Simulation summary

| Formula | Symmetry | Case | Method | Result |
|---|---|---|---|---|
| tetragonal Hg3BeS4 | I-42m | (0 0 1) surface, terminated by a half layer of Hg over 2 S | r2SCAN meta-GGA | outward shift δz of outer Hg atoms with respect to mid-slab -1.13 angstrom |
| tetragonal KNa2BN2 | I4/mmm | (1 0 0) surface, terminated by KNa2BN2 over KNa2BN2 | r2SCAN meta-GGA | outward shift δz of outer B atoms with respect to mid-slab 0.03 angstrom; outward shift δz of outer K atoms with respect to mid-slab -0.16 angstrom |